formula; symmetry; theory; result
Ba4Sn11OsO16; P1; HSEsol; "unit cell volume 591.4 Å³; number of atoms in the cell 32; volume per atom 18.48 Å³"
cubic K2TeBr6; -; r2SCAN+rVV10; "unit cell volume 1198 Å³; number of atoms in the cell 36"
V2Au; P-1; SevenNet-l3i5 (machine-learned potential); "unit cell volume 89.21 Å³; number of formula units Z 2; volume per atom 14.87 Å³"
CrRh5; P-62m; r2SCAN+rVV10; unit cell volume (Z = 1) 79.22 Å³